| formula | symmetry | functional | electrons per atom (filled shells, Pb 6s) | band centre from the valence band top (filled shells, Pb 6s) [eV] | electrons per atom (filled shells, Pb 6p) | electrons per atom (filled shells, Ge 4s) | band centre from the valence band top (filled shells, Ge 4s) [eV] | electrons per atom (filled shells, Ge 4p) |
|---|---|---|---|---|---|---|---|---|
| PbGe3Se4 | Pm, monoclinic | r2SCAN+rVV10 | 1.9 | -7.49 | 1.7 | 1.8 | -7.02 | 2.0 |